Calculated properties

According to DFT-r2SCAN, orthorhombic IrRu₃O₈ in Immm (at 600 K) has a median free path ℓ of the phonons that carry heat of 67 nm, a median vg (heat carriers) of 3.9 km s⁻¹ and a median phonon lifetime (heat-carrying modes) of 14 ps.

At the DFT-r2SCAN level, monoclinic MoHoO₄F in P2₁/c (at 300 K) shows a median free path ℓ of the phonons that carry heat of 25 nm, a median vg (heat carriers) of 2.4 km s⁻¹ and a median phonon lifetime (heat-carrying modes) of 9.3 ps.

At the DFT-r2SCAN level, monoclinic RuBa₂O₂Se₂ in C2/m (at 600 K) shows a median free path ℓ of the phonons that carry heat of 11 nm, a median vg (heat carriers) of 2.0 km s⁻¹ and a median phonon lifetime (heat-carrying modes) of 5.5 ps.

At the DFT-r2SCAN level, triclinic Cu₂MgP₂O₈ in P1 (at 600 K) shows a median free path ℓ of the phonons that carry heat of 18 nm, a median vg (heat carriers) of 3.1 km s⁻¹ and a median phonon lifetime (heat-carrying modes) of 4.9 ps.

At the DFT-r2SCAN level, orthorhombic Cu₂SrS₂ in Pnma (at 300 K) shows a median free path ℓ of the phonons that carry heat of 20 nm, a median vg (heat carriers) of 2.3 km s⁻¹ and a median phonon lifetime (heat-carrying modes) of 6.6 ps.

According to DFT-r2SCAN, TiSi2-type Al₂Ru (at 600 K) has a median free path ℓ of the phonons that carry heat of 17 nm, a median vg (heat carriers) of 3.7 km s⁻¹ and a median phonon lifetime (heat-carrying modes) of 3.9 ps.

According to r²SCAN+rVV10, alpha-platinum dioxide in P3̄m1 (at 600 K) has a median free path ℓ of the phonons that carry heat of 140 nm, a median vg (heat carriers) of 4.0 km s⁻¹ and a median phonon lifetime (heat-carrying modes) of 27 ps.

At the r²SCAN+rVV10 level, rhombohedral tin sesquioxide in R3̄ (at 300 K) shows a median free path ℓ of the phonons that carry heat of 190 nm, a median vg (heat carriers) of 2.9 km s⁻¹ and a median phonon lifetime (heat-carrying modes) of 62 ps.

According to r²SCAN+rVV10, orthorhombic SiS2 in Ibam (at 600 K) has a median free path ℓ of the phonons that carry heat of 12 nm, a median vg (heat carriers) of 6.6 km s⁻¹ and a median phonon lifetime (heat-carrying modes) of 2.0 ps.

According to r²SCAN+rVV10, hexagonal potassium disulfide in P6̄2m (at 300 K) has a median free path ℓ of the phonons that carry heat of 12 nm, a median vg (heat carriers) of 2.2 km s⁻¹ and a median phonon lifetime (heat-carrying modes) of 4.8 ps.

According to DFT-r2SCAN, Cu2CdGeTeS3 in Cm (at 300 K) has a median free path ℓ of the phonons that carry heat of 130 nm, a median vg (heat carriers) of 2.2 km s⁻¹ and a median phonon lifetime (heat-carrying modes) of 42 ps.

According to r²SCAN+U, α-Co2P2O7 in P21/c (at 600 K) has a median free path ℓ of the phonons that carry heat of 12 nm, a median vg (heat carriers) of 3.2 km s⁻¹ and a median phonon lifetime (heat-carrying modes) of 3.0 ps.

At the DFT-r2SCAN level, monoclinic V₂PdO₆ in C2/c (at 600 K) shows a median free path ℓ of the phonons that carry heat of 2.8 nm, a median vg (heat carriers) of 2.7 km s⁻¹ and a median phonon lifetime (heat-carrying modes) of 1.2 ps.

At the DFT-r2SCAN level, ordered inverse spinel magnesium orthotitanate (at 600 K) shows a median free path ℓ of the phonons that carry heat of 40 nm, a median vg (heat carriers) of 4.9 km s⁻¹ and a median phonon lifetime (heat-carrying modes) of 6.9 ps.

At the DFT-r2SCAN level, orthorhombic LiCs₂PO₄ in Cmc2₁ (at 300 K) shows a median free path ℓ of the phonons that carry heat of 16 nm, a median vg (heat carriers) of 1.9 km s⁻¹ and a median phonon lifetime (heat-carrying modes) of 7.9 ps.

According to DFT-r2SCAN, ZnBeSe2 in Pmn21 (at 300 K) has a median free path ℓ of the phonons that carry heat of 160 nm, a median vg (heat carriers) of 2.5 km s⁻¹ and a median phonon lifetime (heat-carrying modes) of 56 ps.